Calculated properties

Within DFT-HSE06, hexagonal LaNiSb (space group P6₃mc, #186) is found to have a theoretical Eg (with SOC) of 0.00 eV.
tetragonal Ag₃AuGa₂₀S₃₂ (space group I4̄2m, #121) was studied in DFT-HSE06, where its theoretical Eg (with SOC) equals 2.15 eV, its calculated density equals 3.95 g/cm³ and its E_compound − E_competing phases equals 11 meV per atom.
Within DFT-HSE06, monoclinic Bi₇V₂₄AsO₇₂ (space group C2, #5) is found to have a theoretical Eg (with SOC) of 3.75 eV.
trigonal BaLaCu₂Sb₂ (space group P3̄m1, #164) was studied in r2SCAN+rVV10, where its theoretical Eg (with SOC) equals 0.00 eV.
Within DFT-HSE06, monoclinic Sr₃Ir₂As₄ (space group C2/m, #12) is found to have a theoretical Eg (with SOC) of 0.00 eV.
Within DFT-r2SCAN, monoclinic TlAg₂RuF₈ (space group P2/m, #10) is found to have a theoretical Eg (with SOC) of 0.00 eV.
tetragonal La₂Ni₃AuGa₄ (space group P4̄m2, #115) was studied in DFT-r2SCAN, where its theoretical Eg (with SOC) equals 0.00 eV.
Within DFT-r2SCAN, tetragonal UScTc₂ (space group P4/mmm, #123) is found to have a theoretical Eg (with SOC) of 0.00 eV.
Within r2SCAN+rVV10, monoclinic TlAl₂Br₈ (space group C2/m, #12) is found to have a theoretical Eg (with SOC) of 0.00 eV.
Within DFT-r2SCAN, rhombohedral SrNi₄Sb₂ (space group R3̄m, #166) is found to have a theoretical Eg (with SOC) of 0.00 eV.
Within DFT-r2SCAN, monoclinic Rh₃Pd₂Pt₃ (space group C2/m, #12) is found to have a theoretical Eg (with SOC) of 0.00 eV.
Cs2RbSnSb2 (space group Ibam) was studied in r2SCAN+rVV10, where its theoretical Eg (with SOC) equals 0.00 eV.
Within DFT-r2SCAN, ZrFeSb (space group P63mc) is found to have a theoretical Eg (with SOC) of 0.00 eV.
Tl2SbSe3 (space group C2/m) was studied in r2SCAN+rVV10, where its theoretical Eg (with SOC) equals 0.00 eV.
A configurationally random alloy of Sr₂.₇Ba₀.₃V₂O₈ (space group R3̄m, #166) was studied in DFT-HSE06 (remark: The cell didn't keep the structure that is given, since the atoms of one kind of site moved 0.20 Å together, so its values are those of a distorted form), where its theoretical Eg (with SOC) equals 5.33 eV and its theoretical smallest valence-to-conduction band separation at the same k-point equals 5.57 eV.
Within DFT-r2SCAN, trigonal K₃YOs₂O₉ (space group P3̄m1, #164) is found to have a theoretical Eg (with SOC) of 0.00 eV.
Within DFT-r2SCAN, tetragonal Pd₄Ag₃Te (space group I4/mmm, #139) is found to have a theoretical Eg (with SOC) of 0.00 eV.
monoclinic Zr₄GeTe₅ (space group C2/m, #12) was studied in DFT-HSE06, where its theoretical Eg (with SOC) equals 0.00 eV.
Within DFT-r2SCAN, Ca5Pt2Ag (space group I4/mcm) is found to have a theoretical Eg (with SOC) of 0.00 eV.
Within DFT-r2SCAN, L10-ordered FeAu is found to have a theoretical Eg (with SOC) of 0.00 eV.
Within DFT-r2SCAN, tetragonal TaV₂Al₄ (space group I4/mmm, #139) is found to have a theoretical Eg (with SOC) of 0.00 eV.
Within DFT-HSE06, monoclinic Gd₁₂Ga₄O₂₃ (space group Pm, #6) is found to have a theoretical Eg (with SOC) of 3.60 eV.
monoclinic Pd₂IrTe₆ (space group C2/m, #12) was studied in r2SCAN+rVV10, where its theoretical Eg (with SOC) equals 0.00 eV.
monoclinic Ta₂Nb₄C₃As₃ (space group C2/c, #15) was studied in DFT-r2SCAN, where its theoretical Eg (with SOC) equals 0.00 eV.
orthorhombic Gd₆Ni₂Sn (space group Immm, #71) was studied in DFT-r2SCAN, where its theoretical Eg (with SOC) equals 0.00 eV.
rhombohedral Y₂Ir₃Cu (space group R3̄m, #166) was studied in DFT-r2SCAN, where its theoretical Eg (with SOC) equals 0.00 eV.
A random alloy of Ca2Ga1.5Al0.5O5 (space group Ima2) was studied in DFT-HSE06, where its theoretical Eg (with SOC) equals 4.38 eV and its theoretical Eg bowing factor equals -0.21 eV.
trigonal La₂YBi₃ (space group P3̄m1, #164) was studied in DFT-HSE06, where its theoretical Eg (with SOC) equals 0.00 eV.
orthorhombic Mg₂Au₃ (space group Fdd2, #43) was studied in DFT-r2SCAN, where its theoretical Eg (with SOC) equals 0.00 eV.
Within DFT-HSE06, a configurationally random alloy of ZnₓCd₁₋ₓS (x = 0.491) (space group F4̄3m, #216) is found to have a theoretical Eg (with SOC) of 2.55 eV and a theoretical Eg bowing factor of 0.63 eV.
Within dielectric-dependent hybrid r2SCAN, trigonal SnSe₂ (space group P3̄m1, #164) is found to have a theoretical Eg (with SOC) of 1.38 eV. Experiment gives it a band gap of 1.03 eV (n-type).
Within DFT-HSE06, BaSr8In12Se15 (space group P31m) is found to have a theoretical Eg (with SOC) of 1.18 eV.